NaLaHf2O6 in P4/mmm by PBEsol → volume of the conventional unit cell (Z = 1) 135.2 Å³
LaGaSe2 in R-3m by HSE06 → unit cell volume (hexagonal axes) 356.4 Å³, number of formula units Z 3
CdCu2GeSe3Te in Cm by LDA → cell volume V (16 atoms) 376.2 Å³
beta-BeO by PBEsol → cell volume (Z = 4) 56.81 Å³, volume per atom 7.102 Å³
La2AgGa3 in P3m1 by r2SCAN → unit-cell volume (Z = 1) 144.2 Å³
InLiO2 in I4_1/amd by r2SCAN → cell volume V 174.5 Å³, number of formula units Z 4
CoAl in P213 by LDA → unit cell volume 91.47 Å³, number of atoms in the cell 8
Cd3La2Y in P-3m1 by PET-MAD-S 1.6 (machine-learned potential) → volume of the conventional unit cell (Z = 1) 172.2 Å³
Ir15La16O48Tb in P-1 by r2SCAN → cell volume V 1030 Å³, number of atoms in the cell 80
Ca8Mo7NbO32 in P-4 by r²SCAN+U → volume of the unit cell (48 atoms) 621.6 Å³
BaHg3Te in P4/nmm by r2SCAN → cell volume 370.0 Å³, number of formula units Z 2, volume per atom 37.00 Å³
AgIn4NaPb in P4/mmm by r²SCAN+rVV10 → cell volume V 175.4 Å³, number of formula units Z 1, volume per atom 25.06 Å³
Mg2Nb2O7 in C2/m by PET-MAD-S 1.6 (machine-learned potential) → cell volume V (22 atoms) 297.9 Å³
AsCdO6Sb in P312 by HSE06 → cell volume V 107.8 Å³, number of formula units Z 1, volume per atom 11.98 Å³
CuAu-type HgZr by LDA → conventional cell volume 39.80 Å³, number of formula units Z 1, volume per atom 19.90 Å³
Au2BaO4Sn in P-3m1 by PBE → conventional cell volume (Z = 1) 158.8 Å³